DFT results

We ran G0W0@r2SCAN on Mg$_2$Si$_5$N$_8$ (space group Cc) (start: r²SCAN) and found that its minimum over k of E$_c$(k) − E$_v$(k) in r2SCAN-based G0W0 is 5.52 eV and its ΔE$_g$ (direct minus fundamental, G0W0 from r²SCAN) is 0.09 eV.
When Co incorporated on the Hg sublattice (CoHg) in HgBeSe$_2$ (space group I$\bar{4}$2d) (at the defect's most favorable μ limit) is calculated with r2SCAN with HSE06 band edges, the defect formation energy ΔH$_D$,q (q = +1, E$_F$ = E$_V$) is 0.42 eV, the defect formation energy ΔH$_D$,q (q = 0, E$_F$ = E$_V$) is 0.08 eV and the defect formation energy ΔH$_D$,q (q = -1, E$_F$ = E$_V$) is 1.93 eV.
When CoB(001)/SnO$_2$(100), lattice match 2 is calculated with r2SCAN+rVV10 (remark: this method failed a lab check: work of separation), the W$_{sep}$ is 2.24 J/m^2.
When hexagonal tantalum diboride is calculated with optB86b-vdW, the elastic tensor component C$_{33}$ is 440 GPa, the elastic tensor component C$_{44}$ is 212 GPa and the elastic tensor component C$_{66}$ is 228 GPa.
When electron carriers in BiP$_3$O$_9$ (bismuth metaphosphate) (space group C222$_1$) is calculated with r2SCAN with spin–orbit coupling, the Seebeck coefficient α for a doping density of 1e+18/cm³ at 900 K is -779 μV/K, the Seebeck coefficient α for a doping density of 1e+19/cm³ at 900 K is -580 μV/K, the Seebeck coefficient α for a doping density of 1e+20/cm³ at 900 K is -382 μV/K and the Seebeck coefficient α for a doping density of 1e+21/cm³ at 900 K is -183 μV/K.
When Ca$_2$TaPt$_4$Ge$_3$ (space group P$\bar{4}$m2) is calculated with r2SCAN, the ρλ figure of merit along the worst transport axis is 27.4 ×10⁻¹⁶ Ω m².
We ran r2SCAN+rVV10 on C$_4$N$_4$Te (space group P2$_1$2$_1$2$_1$) and found that its energy separation between the two highest valence bands is 0.00 eV.
When V$_5$Fe$_6$Zn (space group Immm) is calculated with r2SCAN, the B$_0$ is 127 GPa.
When interstitial Ni in BaNiO2 (space group Cmcm) is calculated with HSE06, the (+1/0) charge transition level above the VBM is 1.51 eV, the donor ionization energy (+1/0) is 1.17 eV, the (0/−3) charge transition level above the VBM is 1.65 eV and the (0/−3) charge transition level below the CBM is 1.03 eV.
We ran r2SCAN on Cs$_2$Sr$_2$(CO$_3$)$_3$ (space group I2$_1$3) (remark: without LO-TO splitting) and found that its ω$_{max}$(Γ) is 1486 cm⁻¹.
We ran PBEsol on the neutral V_N defect (site 2 of 5) in WNb5CN5 (space group Cm) (pure-element reservoirs, 36-atom supercell) and found that its formation enthalpy is 3.12 eV.
We ran r2SCAN on Co$_{11}$Ni$_2$Ga$_3$ (space group R$\bar{3}$m) and found that its magnetic moment per atom is 1.31 Bohr magnetons per atom.